At the r²SCAN level, LaCuSe2 (Pmma) (remark: without LO-TO splitting) shows an ω_max(Γ) of 304 cm^-1.
At the r²SCAN+rVV10 level, In2Se3-tet/ZrSSe bilayer shows an adhesion energy of 13.1 meV/Å², an interlayer separation of 3.45 Å and an interface dipole Δ of -0.116 eV.
At the r²SCAN level, AuIr₃La₂Si₄ (P4̄m2, #115) shows a DOS at E_F with SOC of 0.51 per eV per atom.
At the r²SCAN level, TiAu3Zn2 (P4/mmm) shows a ⟨q_Bader⟩(Ti) of 1.44 e, a ⟨q_Bader⟩(Au) of -0.87 e and a ⟨q_Bader⟩(Zn) of 0.58 e.
According to HSE06 + spin-orbit coupling, p-type carriers in Ca₅Mo₂N₇ (P1̄, #2) has a maximum PF/τ at 300 K of 5.5 ×10¹⁰ W/(m K² s), a maximum PF/τ at 600 K of 5.3 ×10¹⁰ W/(m K² s) and a maximum PF/τ at 900 K of 4.2 ×10¹⁰ W/(m K² s).
According to HSE, Cd₃HgSeTe₃ (Cm, #8) has a calculated bandgap energy of 0.79 eV.
At the r²SCAN+rVV10 level, C26H39Cl2N2O4Y (C2) shows an effective mass m_n* for electrons 17° away from [101̄] of 40 m_0.
According to r²SCAN, Nb₁₄TaZn (P4/mmm, #123) has an ε_2 at 0.5 eV excluding the intraband (Drude) term of 109, an ε_2 at 0.75 eV excluding the intraband (Drude) term of 70, an ε_2 at 1 eV excluding the intraband (Drude) term of 56, an ε_2 at 1.25 eV excluding the intraband (Drude) term of 39, an ε_2 at 1.5 eV excluding the intraband (Drude) term of 35 and an ε_2 at 2 eV excluding the intraband (Drude) term of 23.